First-principles data

formula; space group; functional; largest O–ligand distance in the first coordination shell [Å]
GeSiO4; C2221; PBEsol; 1.742
C8H12O4; P-1; r²SCAN+D3(BJ); 1.217